hexagonal close-packed calcium, input structure: Cmcm, No. 63 by DFT-PBE (remark: doubtful: it includes the strain energy of another functional's geometry) -> ΔE vs. FCC 2.09 meV per atom